First-principles data

With DFT (r2SCAN), we obtain for Ti2Te in C2/m a calculated fundamental gap including spin–orbit effects of 0.00 eV. With DFT (r2SCAN), we obtain for PtAg7 in Fm-3m, no. 225 a calculated fundamental gap including spin–orbit effects of 0.00 eV. Calculations on LaPt2Al in P6_3/mmc, no. 194 with DFT (r2SCAN) yield a calculated fundamental gap including spin–orbit effects of 0.00 eV. With hybrid DFT (HSE06), we obtain for a random alloy of ZrO1.5S0.5 in P2_1/c, no. 14 (remark: The cell didn't keep the structure that is given, since its atoms moved up to 1.5 Å from their sites, so its values are those of a distorted form) a calculated fundamental gap including spin–orbit effects of 2.85 eV. Calculations on La3AuSn3 in C2/m, no. 12 with DFT (r2SCAN) yield a calculated fundamental gap including spin–orbit effects of 0.00 eV. Calculations on La3AlSn in C2/m, no. 12 with DFT (r2SCAN) yield a calculated fundamental gap including spin–orbit effects of 0.00 eV. With r2SCAN+rVV10, we obtain for LiBa2Pd4Bi3 in P-4m2, no. 115 a calculated fundamental gap including spin–orbit effects of 0.00 eV. Calculations on Ag4Au3Zn4 in Imm2, no. 44 with DFT (r2SCAN) yield a calculated fundamental gap including spin–orbit effects of 0.00 eV. Calculations on HfTaMo in Amm2, no. 38 with DFT (r2SCAN) yield a calculated fundamental gap including spin–orbit effects of 0.00 eV. Calculations on Ti5NbPt6 in Cmmm, no. 65 with DFT (r2SCAN) yield a calculated fundamental gap including spin–orbit effects of 0.00 eV. Calculations on a random alloy of Y0.5In1.5O3 in Ia-3, no. 206 with hybrid DFT (HSE06) yield a calculated fundamental gap including spin–orbit effects of 3.24 eV and a calculated band gap bowing parameter of 0.69 eV. With DFT (r2SCAN), we obtain for Fe2RhIr6 in P-1 a calculated fundamental gap including spin–orbit effects of 0.00 eV. Calculations on Hf6Zn5Ga in Immm with DFT (r2SCAN) yield a calculated fundamental gap including spin–orbit effects of 0.00 eV. With hybrid DFT (HSE06), we obtain for a random alloy of ZnTe0.489S0.511 in F-43m a calculated fundamental gap including spin–orbit effects of 2.07 eV, a calculated band gap bowing parameter of 2.55 eV and a bowing parameter with spin-orbit coupling of 2.70 eV. Calculations on Pd6AgSb in P4/mmm, no. 123 with DFT (r2SCAN) yield a calculated fundamental gap including spin–orbit effects of 0.00 eV. With hybrid DFT (HSE06), we obtain for a random alloy of Bi0.208Sb1.792S3 in Pnma, no. 62 a calculated fundamental gap including spin–orbit effects of 1.74 eV, a calculated minimum direct band gap of 1.95 eV, a calculated band gap bowing parameter of -0.01 eV and a bowing parameter with spin-orbit coupling of 0.50 eV.